DFT results

InAlPAs (R3m) | r2SCAN meta-GGA | S(298.15 K) 115.00 J/(mol K)
IrPd (P-6m2) | PET-OMAD-S (machine-learned potential) | S(298.15 K) 72.56 J/(mol K)